When Ga1 I2 K1 [Cm] is calculated with r2SCAN+rVV10, the valence-band separation E$_{v1}$ − E$_{v2}$ is 1.58 eV.
When Ag3MnF8 [R-3] is calculated with r2SCAN+U, the μ_Ag is -0.23 Bohr magnetons and the μ_Mn is 2.58 Bohr magnetons.
When Fe5 Ir3 [P4/mmm] is calculated with GGA-PBEsol, the phonon-limited resistivity along the most conductive direction at 300 K is 21.81 μΩ cm, the mean current spin polarization ⟨P⟩ (e-ph scattering only) is 54 %, the unsigned mean current spin polarisation with phonon scattering alone is 54 % and the maximum current spin polarization in any direction (electron–phonon scattering only) is 56 %.
When Au1 Hf1 Rh1 Zn1 [I$\bar{4}$m2] is calculated with r²SCAN, the EFG V$_{zz}$ (Zn) is 0.54 ×10²¹ V/m², the η$_Q$(Zn) is 0.00, the magnitude of the Zn quadrupole coupling constant is 1.59 MHz and the highest ν$_{NQR}$(Zn) is 0.476 MHz.
We ran r2SCAN + SOC on electron transport in C$_4$H$_7$InO$_5$ [Cmcm] and found that its S at carrier concentration 1e+18 cm⁻³ and T = 900 K is -616 uV/K, its S at carrier concentration 1e+19 cm⁻³ and T = 900 K is -418 uV/K, its S at carrier concentration 1e+20 cm⁻³ and T = 900 K is -228 uV/K and its S at carrier concentration 1e+21 cm⁻³ and T = 900 K is -80 uV/K.
We ran GGA-PBEsol on Al1 La2 Mg1 [Fm$\bar{3}$m] (constrained to the MgY$_2$Al lattice) and found that its frequency of the lowest Γ-point optical mode (negative values denote imaginary frequencies) is 144.2 cm-1.
We ran MS0 on As2 Hg1 K2 Na2 (11$\bar{2}$0) [R$\bar{3}$m] (film thickness 8.0 Å) and found that its surface ionization energy is 3.15 eV.
We ran r²SCAN on Hf1 Hg1 Se2 [R$\bar{3}$m] and found that its E$_{form}$ is -1.12 eV/atom.